Calculated properties

r²SCAN gives Mg₂PN₃ (Cmc2₁) a powder d of 1.07 pm/V, a largest d with pump and harmonic polarised alike of 1.46 pm/V and a Miller ratio of 0.041 pm/V.

r²SCAN gives Cu₃VSeS₃ (R3m) a powder d of 6.10 pm/V, a largest d with pump and harmonic polarised alike of 8.56 pm/V and a Miller ratio of 0.027 pm/V.